{"formula": "Cd5Cu", "sg": "Cmmm", "xc": "PBEsol", "unit cell volume [Å³]": 227.9, "number of formula units Z": 2}
{"formula": "ordered In0.5Al0.5As", "sg": "P3m1, trigonal", "xc": "PBEsol", "unit cell volume [Å³]": 101.8, "number of atoms in the cell": 4}
{"formula": "FeCoPtAu5", "sg": "Pmm2, orthorhombic", "xc": "r²SCAN", "unit cell volume [Å³]": 128.1, "number of formula units Z": 1}
{"formula": "Sc2Pd4Zn3", "sg": "C2/m", "xc": "PET-OMat-S (machine-learned potential)", "unit cell volume [Å³]": 287.4, "number of formula units Z": 2}
{"formula": "spinel cadmium indate", "sg": "Fd-3m, cubic", "xc": "r²SCAN", "unit cell volume (Z = 8) [Å³]": 779.0}
{"formula": "FePd9Au2", "sg": "P4/mmm, tetragonal", "xc": "r²SCAN", "unit cell volume [Å³]": 181.9, "number of atoms in the cell": 12}
{"formula": "AlVTe2O8", "sg": "P21/c, monoclinic", "xc": "r²SCAN", "unit cell volume (Z = 4) [Å³]": 628.8}
{"formula": "RbScF2Br2", "sg": "P4/mmm, tetragonal", "xc": "BEEF-vdW", "unit cell volume [Å³]": 160.2, "number of formula units Z": 1}
{"formula": "LaAgS2O8", "sg": "P-3m1, trigonal", "xc": "r²SCAN", "unit cell volume [Å³]": 179.0, "number of formula units Z": 1}
{"formula": "GeSn2Se2Te", "sg": "P3m1, trigonal", "xc": "PBEsol", "unit cell volume (Z = 1) [Å³]": 158.1}
{"formula": "MgHf4Co5", "sg": "P4/mmm, tetragonal", "xc": "MACE-MPA-0 (machine-learned potential)", "unit cell volume (Z = 1) [Å³]": 154.8, "volume per atom [Å³]": 15.48}
{"formula": "ZnSiBi2", "sg": "P-4m2, tetragonal", "xc": "r²SCAN+rVV10", "unit cell volume (Z = 1) [Å³]": 120.4}